First-principles data

tetragonal KAg2PS4 (I-42m), permittivity: HSE06 / an optimally tuned hybrid (PBE-based, from HSE06's permittivity, with a spin-orbit correction) / calculated difference between the minimum direct gap and the fundamental gap with the optimally tuned hybrid functional: 0.53 eV
cubic TiW(110) [bcc (110)] on tetragonal CuAlS2(110) / r²SCAN+rVV10 (remark: this method failed a lab check: work of separation) / work of separation: 2.20 J/m²
Cr3C2 (Cmcm), N substituting for C (6-fold site), 1 in 12 / MACE-MPA-0 (machine-learned potential) / energy of substitution: -0.98 eV
rhombohedral La3ScO6 (R-3) / Boltzmann equation in r²SCAN / off-diagonal fraction κ_OD/κ_L at 300 K (BTE, r2SCAN): 7.85 % / highest-to-lowest directional ratio of lattice thermal conductivity κ_l at 300 K obtained by solving the BTE with r2SCAN force constants: 1.14 / lowest directional κ_L at 300 K (r2SCAN, phonon BTE): 4.91 W/(m·K) / mean fractional phonon linewidth ⟨Γ/ω⟩ at T = 300 K from r²SCAN: 2.7 % / average κ_L at 300 K (BTE, r2SCAN): 5.35 W/(m·K)
tetragonal Mg5SeS4 (I4/mmm), neutral missing sulfur atom, lattice site 4e, (x, y, z) = (0, 0, 0.1), at the S-rich chemical potential / r2SCAN / formation energy of the unrelaxed defect: 4.86 eV / change in net magnetic moment: 0.0 μB
trigonal Sr2H3Cl (P-3m1) / r2SCAN / electron DOS effective mass: 1.3 m_e / effective conduction band density of states (300 K): 3.7e+19 cm^-3 / CB1–CB2 separation: 0.63 eV / effective hole mass: 0.40 m_e / hole DOS mass m_dh: 0.59 m_e / effective density of states in the valence band at 300 K: 1.1e+19 cm^-3
rhombohedral MnBO3 (R-3) / r²SCAN+U / electron band mass: 2.60 m_e
hexagonal BaGeSi3O9 (P-6c2), nitrogen at the oxygen position, Wyck. 6k, x/a = 0.41, y/b = 0.26, z/c = 0.25 / DD-RSH-CAM / (0/-) defect level above the top of the valence band: 4.17 eV / (0/-) defect level below the bottom of the conduction band: 4.27 eV
trigonal WSeS (0001) surface (P-3m1), top layer S, then W / r²SCAN+rVV10 / E_surf: 0.19 J/m²
cubic Cs2NaVCl6 (Fm-3m) / r²SCAN+U+rVV10 shifted to the HSE06 gap / long-wavelength refractive index: 1.74 / electronic contribution to the dielectric constant: 3.03 / index of refraction n for 589 nm light: 1.77 / Abbe number V_d: 29 / photon energy hν at the 1 per micron onset of direct absorption: 3.13 eV / calculated energy difference ΔE (absorption onset minus band gap): 0.17 eV
rhombohedral MgCd3S4 (R3m) / PBEsol / calculated electronic band gap: 1.35 eV
orthorhombic Sr2Zn5Ge3 (Ibam) / r2SCAN / 3d orbital population per Zn atom (occupied states): 10 / centre of gravity of the occupied Zn 3d states with respect to the Fermi energy: -7.66 eV / 4s orbital population per Ge atom (occupied states): 1.7 / centre of gravity of the occupied Ge 4s states with respect to the Fermi energy: -8.67 eV / 4p orbital population per Ge atom (occupied states): 4.0 / centre of gravity of the occupied Ge 4p states with respect to the Fermi energy: -2.80 eV
Ca2MgPd2 (Immm) / r2SCAN (remark: without LO-TO splitting) / highest optical phonon frequency at Γ: 277 cm-1
tetragonal W5As4 (I4/m) / r2SCAN / density: 13.26 g/cc / average nearest-neighbor distance ⟨d_NN⟩: 2.525 Å / unit cell dimension a: 9.627 Å / unit-cell parameter c: 3.294 Å / mean distance between the arsenic site and the 6 closest atoms: 2.622 Å
CuHg2GaTe4 (Cm) / MACE-MPA-0 (machine-learned potential) / volume per atom: 32.7 Å^3/atom
rhombohedral Co2NiGe2 (R3m), -1.6% strain applied along the [11-20] axis / r2SCAN / lowest optical phonon frequency at Γ (imaginary shown as negative): 124.0 cm-1
hexagonal TmCuSn (P63/mmc) / r2SCAN / bulk resistivity times mean free path along the axis where the product is largest: 40.9 ×10⁻¹⁶ Ω m²
triclinic V2Mo13 (P-1) / r2SCAN (remark: metallic, and in good metals electrons carry most of the heat) / bulk-to-shear modulus ratio: 2.22 / longitudinal speed of sound: 6.57 km/s / shear-wave speed c_s: 3.49 km/s / Debye velocity: 3.90 km/s / Debye temperature (Θ_D): 467 K / minimum lattice thermal conductivity κ_min: 1.2 W/(m·K)
Sc6ZnAs2 (P-62m) / r2SCAN / minimum scandium–zinc bond distance d_min: 2.71 Å / minimum scandium–arsenic bond distance d_min: 2.79 Å
Sr2LaNbO6 (C2/m) / MACE-MPA-0+D3(BJ) (machine-learned potential) / lowest optical phonon frequency at Γ (imaginary shown as negative): -37.64 cm-1
rhombohedral Tl2Pb(SeO4)2 (0001) surface (R-3m), top layer Tl, then 3 O / r²SCAN+rVV10 / outward displacement of the outermost Tl atoms relative to the slab centre: -0.11 Å
Mn2Mo (I4/mmm) / PBEsol / ΔE_f: 0.15 eV atom⁻¹
monoclinic NiTi2O2(PO4)2 (P21/c) / r²SCAN+U / electron DOS effective mass: 15 m_e / effective conduction band density of states (300 K): 1.5e+21 cm^-3 / ΔE to next CB (same spin): 0.00 eV / energy separation to the opposite-spin conduction band minimum: 0.02 eV / effective hole mass: 4.8 m_e / hole DOS mass m_dh: 2.5 m_e
tetragonal UPdPt6 (P4/mmm) / r2SCAN / 6d orbital population per U atom (occupied states): 3.2 / centre of gravity of the occupied U 6d states with respect to the Fermi energy: -4.28 eV / 5f orbital population per U atom (occupied states): 2.8 / centre of gravity of the occupied U 5f states with respect to the Fermi energy: -1.78 eV / 4d orbital population per Pd atom (occupied states): 9.3 / centre of gravity of the occupied Pd 4d states with respect to the Fermi energy: -2.36 eV
trigonal CaLaAgF6 (P3) / r2SCAN / EFG tensor eigenvalue V_zz for La: -1.80 ×10²¹ V/m² / asymmetry parameter η of the La EFG tensor: 0.00 / magnitude of e²qQ/h at the La site: 8.95 MHz / highest La NQR frequency: 1.92 MHz
L12 FePd3 (Pm-3m), neutral missing palladium atom, Pd-rich / r2SCAN / formation energy of the unrelaxed defect: 1.68 eV / change in net magnetic moment: -0.6 μB
trigonal NiIrSn2 (P-3m1) / r2SCAN / Fermi-level density of states g(E_F) in the presence of SOC: 0.45 per eV per atom
rhombohedral BaCu (R-3m) / HSE06 / calculated electronic band gap: 0.00 eV
baddeleyite-type NbON (P21/c), at T = 600 K / r2SCAN / upper cut-off frequency enclosing 50% of the integrated spectral thermal conductivity κ(ω) for 100 nm grains: 132 cm-1 / upper cut-off frequency enclosing 90% of the integrated spectral thermal conductivity κ(ω) for 100 nm grains: 445 cm-1
monoclinic GdRuO4 (C2/c) / r²SCAN and HSE06 / low-frequency dielectric constant: 18.8
ScTi3Sb2P2 (P3m1) / HSE06 / mean density of states in a window of roughly ±0.2 eV centred on E_F: 0.397 states/eV per atom
monoclinic NbSi2C3 (Cm), boron at the carbon position (next to 2 Nb and 2 Si), on 1 of 15 sublattice sites / PET-OMat-S (machine-learned potential) / energy of substitution: 0.57 eV